Computed values

Formula  Symmetry  Theory  Result
Ac2SbH3  C2/m  r2SCAN shifted to the HSE06 gap  theoretical absorption threshold measured from the band-gap energy 0.16 eV; direct optical absorption onset E_onset at 10 μm⁻¹ 1.77 eV; direct absorption coefficient at 589 nm 20 per μm; ideal solar cell efficiency for a 0.5 μm thick absorber with direct absorption only 27.4 %
Ni₂ScYSb₂  No. 6  r2SCAN shifted to the HSE06 gap with spin–orbit coupling  theoretical absorption threshold measured from the band-gap energy 0.83 eV; direct optical absorption onset E_onset at 10 μm⁻¹ 1.35 eV; direct absorption coefficient at 589 nm 45 per μm; ideal solar cell efficiency for a 0.5 μm thick absorber with direct absorption only 4.3 %
AuKFrSb  No. 11  r2SCAN+rVV10 shifted to the HSE06 gap  theoretical absorption threshold measured from the band-gap energy 0.89 eV; direct optical absorption onset E_onset at 10 μm⁻¹ 2.27 eV; direct absorption coefficient at 589 nm 2.9 per μm; ideal solar cell efficiency for a 0.5 μm thick absorber with direct absorption only 17.0 %
AlRhSe3  Pnma  r2SCAN shifted to the HSE06 gap  theoretical absorption threshold measured from the band-gap energy 0.22 eV; direct optical absorption onset E_onset at 10 μm⁻¹ 2.50 eV; direct absorption coefficient at 589 nm 0.00 per μm; ideal solar cell efficiency for a 0.5 μm thick absorber with direct absorption only 15.3 %
Cr₂P₅O₁₅  No. 13  r2SCAN+U shifted to the HSE06 gap  theoretical absorption threshold measured from the band-gap energy 0.04 eV; direct optical absorption onset E_onset at 10 μm⁻¹ 0.69 eV; direct absorption coefficient at 589 nm 0.00 per μm
Ba5Bi2OSe  P4/mmm  r2SCAN shifted to the HSE06 gap with spin–orbit coupling  theoretical absorption threshold measured from the band-gap energy 0.12 eV; direct optical absorption onset E_onset at 10 μm⁻¹ 1.63 eV; direct absorption coefficient at 589 nm 21 per μm; ideal solar cell efficiency for a 0.5 μm thick absorber with direct absorption only 13.1 %
H₂Te₂S₄  No. 1  r2SCAN+rVV10 shifted to the HSE06 gap  theoretical absorption threshold measured from the band-gap energy 0.23 eV; direct optical absorption onset E_onset at 10 μm⁻¹ 2.45 eV; direct absorption coefficient at 589 nm 0.00 per μm; ideal solar cell efficiency for a 0.5 μm thick absorber with direct absorption only 16.2 %
VNb₆Tl₂Cl₁₈  No. 148  r2SCAN+U shifted to the HSE06 gap  theoretical absorption threshold measured from the band-gap energy 0.08 eV; direct optical absorption onset E_onset at 10 μm⁻¹ 1.47 eV; direct absorption coefficient at 589 nm 2.0 per μm; ideal solar cell efficiency for a 0.5 μm thick absorber with direct absorption only 26.2 %
InMnYTe₃  No. 62  r2SCAN+rVV10 shifted to the HSE06 gap  theoretical absorption threshold measured from the band-gap energy 0.18 eV; direct optical absorption onset E_onset at 10 μm⁻¹ 2.24 eV; direct absorption coefficient at 589 nm 4.9 per μm; ideal solar cell efficiency for a 0.5 μm thick absorber with direct absorption only 25.0 %
HfCrCuS₄  No. 8  r2SCAN shifted to the HSE06 gap  theoretical absorption threshold measured from the band-gap energy 0.42 eV; direct optical absorption onset E_onset at 10 μm⁻¹ 2.19 eV; direct absorption coefficient at 589 nm 4.9 per μm; ideal solar cell efficiency for a 0.5 μm thick absorber with direct absorption only 19.2 %
ZnSrPH  No. 129  r2SCAN shifted to the HSE06 gap  theoretical absorption threshold measured from the band-gap energy 1.28 eV; direct optical absorption onset E_onset at 10 μm⁻¹ 3.46 eV; direct absorption coefficient at 589 nm 0.19 per μm; ideal solar cell efficiency for a 0.5 μm thick absorber with direct absorption only 7.2 %
ULaK₂Te₄  No. 10  r2SCAN+rVV10 shifted to the HSE06 gap  theoretical absorption threshold measured from the band-gap energy 0.04 eV; direct optical absorption onset E_onset at 10 μm⁻¹ 3.43 eV; direct absorption coefficient at 589 nm 3.5 per μm; ideal solar cell efficiency for a 0.5 μm thick absorber with direct absorption only 30.3 %
FeHgCl₂  No. 12  r2SCAN+U+rVV10 shifted to the HSE06 gap  theoretical absorption threshold measured from the band-gap energy 1.12 eV; direct optical absorption onset E_onset at 10 μm⁻¹ 2.62 eV; direct absorption coefficient at 589 nm 0.79 per μm; ideal solar cell efficiency for a 0.5 μm thick absorber with direct absorption only 8.3 %
AcFrPo₂  No. 166  r2SCAN shifted to the HSE06 gap with spin–orbit coupling  theoretical absorption threshold measured from the band-gap energy 0.18 eV; direct optical absorption onset E_onset at 10 μm⁻¹ 2.06 eV; direct absorption coefficient at 589 nm 11 per μm; ideal solar cell efficiency for a 0.5 μm thick absorber with direct absorption only 26.1 %
Eu₂SeAt₂  No. 166  r2SCAN+rVV10 shifted to the HSE06 gap  theoretical absorption threshold measured from the band-gap energy 0.25 eV; direct optical absorption onset E_onset at 10 μm⁻¹ 1.93 eV; direct absorption coefficient at 589 nm 30 per μm; ideal solar cell efficiency for a 0.5 μm thick absorber with direct absorption only 20.7 %
BiCuS2  R-3m  r2SCAN shifted to the HSE06 gap with spin–orbit coupling  theoretical absorption threshold measured from the band-gap energy 0.83 eV; direct optical absorption onset E_onset at 10 μm⁻¹ 2.34 eV; direct absorption coefficient at 589 nm 4.4 per μm; ideal solar cell efficiency for a 0.5 μm thick absorber with direct absorption only 11.6 %
RhCs₂O₃  No. 63  r2SCAN+rVV10 shifted to the HSE06 gap  theoretical absorption threshold measured from the band-gap energy 0.02 eV; direct optical absorption onset E_onset at 10 μm⁻¹ 2.11 eV; ideal solar cell efficiency for a 0.5 μm thick absorber with direct absorption only 8.9 %
Sc₃Cu₂CsSe₆  No. 12  r2SCAN shifted to the HSE06 gap  theoretical absorption threshold measured from the band-gap energy 0.47 eV; direct optical absorption onset E_onset at 10 μm⁻¹ 2.41 eV; direct absorption coefficient at 589 nm 4.7 per μm; ideal solar cell efficiency for a 0.5 μm thick absorber with direct absorption only 17.6 %
GaAgSeS  No. 24  r2SCAN shifted to the HSE06 gap  theoretical absorption threshold measured from the band-gap energy 0.14 eV; direct optical absorption onset E_onset at 10 μm⁻¹ 3.15 eV; direct absorption coefficient at 589 nm 2.0 per μm; ideal solar cell efficiency for a 0.5 μm thick absorber with direct absorption only 21.9 %
LaCa₃P₂N  No. 71  r2SCAN shifted to the HSE06 gap  theoretical absorption threshold measured from the band-gap energy 0.75 eV; direct optical absorption onset E_onset at 10 μm⁻¹ 2.62 eV; direct absorption coefficient at 589 nm 0.89 per μm; ideal solar cell efficiency for a 0.5 μm thick absorber with direct absorption only 16.2 %
TiBa₂S₄  No. 139  r2SCAN+rVV10 shifted to the HSE06 gap  theoretical absorption threshold measured from the band-gap energy 0.23 eV; direct optical absorption onset E_onset at 10 μm⁻¹ 1.88 eV; direct absorption coefficient at 589 nm 16 per μm; ideal solar cell efficiency for a 0.5 μm thick absorber with direct absorption only 16.8 %
OsBaK₂O₅  No. 71  r2SCAN shifted to the HSE06 gap  theoretical absorption threshold measured from the band-gap energy 0.25 eV; direct optical absorption onset E_onset at 10 μm⁻¹ 2.33 eV; direct absorption coefficient at 589 nm 0.00 per μm; ideal solar cell efficiency for a 0.5 μm thick absorber with direct absorption only 16.1 %
CdIn2Te4  I-42m  r2SCAN+rVV10 shifted to the HSE06 gap  theoretical absorption threshold measured from the band-gap energy 0.09 eV; direct optical absorption onset E_onset at 10 μm⁻¹ 2.41 eV; direct absorption coefficient at 589 nm 5.3 per μm; ideal solar cell efficiency for a 0.5 μm thick absorber with direct absorption only 29.8 %
Ba5SnTe6  C2/m  r2SCAN+rVV10 shifted to the HSE06 gap  theoretical absorption threshold measured from the band-gap energy 0.30 eV; direct optical absorption onset E_onset at 10 μm⁻¹ 3.07 eV; direct absorption coefficient at 589 nm 0.00 per μm; ideal solar cell efficiency for a 0.5 μm thick absorber with direct absorption only 9.1 %